{"compound": "Au2Ag2SnBi", "space_group": "I4mm, no. 107", "system": "neutral tin antisite on the bismuth site, 30-atom simulation cell", "method": "DFT-HSE06", "average DOS within approximately ±0.4 eV of the Fermi level [states/eV per atom]": 0.294}
{"compound": "CrPt3", "space_group": "I4/mmm, no. 139", "system": "ferromagnetic (001) planes stacked antiferromagnetically", "lab value": "CrPt3 (Pm-3m): ordered moment 2.22 μB (for Cr, 300 K, ordered alloy)", "method": "DFT-r2SCAN", "average DOS within approximately ±0.4 eV of the Fermi level [states/eV per atom]": 0.926, "max. atomic spin moment ms [μ_B]": 3.189}
{"compound": "Sc8SnBi3", "space_group": "I4mm", "method": "GAM", "average DOS within approximately ±0.4 eV of the Fermi level [states/eV per atom]": 0.893}
{"compound": "NiAs-type aluminium arsenide", "space_group": "P63/mmc, no. 194", "system": "tantalum-on-aluminum substitution, substituted fraction x = 1/18", "method": "DFT-HSE06", "average DOS within approximately ±0.4 eV of the Fermi level [states/eV per atom]": 0.171}
{"compound": "AlB5N3P3", "space_group": "Cm, no. 8", "method": "DFT-PBEsol", "average DOS within approximately ±0.4 eV of the Fermi level [states/eV per atom]": 0.137}
{"compound": "TiTaNbC3", "space_group": "Imm2", "method": "DFT-HSE06", "average DOS within approximately ±0.4 eV of the Fermi level [states/eV per atom]": 0.246}
{"compound": "Heusler HfNi2Al", "system": "gallium-on-hafnium substitution, substituted fraction x = 1/8", "method": "DFT-r2SCAN", "average DOS within approximately ±0.4 eV of the Fermi level [states/eV per atom]": 0.584}
{"compound": "Ni4Au3", "space_group": "I4/mmm, no. 139", "system": "FM", "method": "WC", "average DOS within approximately ±0.4 eV of the Fermi level [states/eV per atom]": 1.191, "spin polarization near the Fermi level [%]": -58.89, "max. atomic spin moment ms [μ_B]": 0.556}
{"compound": "La2SnPbO2", "space_group": "P4mm, no. 99", "method": "DFT-r2SCAN", "remark": "doubtful", "average DOS within approximately ±0.4 eV of the Fermi level [states/eV per atom]": 0.291}
{"compound": "Mg6La4CuAg", "space_group": "Fmm2", "method": "PBEsol+D3(BJ)", "average DOS within approximately ±0.4 eV of the Fermi level [states/eV per atom]": 0.872}
{"compound": "BaCa2Zn11", "space_group": "Immm, no. 71", "system": "under +2.25% shear between [001] and [100]", "method": "HISS", "average DOS within approximately ±0.4 eV of the Fermi level [states/eV per atom]": 0.269}
{"compound": "HfZr2Cu", "space_group": "P4/mmm", "method": "DFT-PBEsol", "average DOS within approximately ±0.4 eV of the Fermi level [states/eV per atom]": 0.876}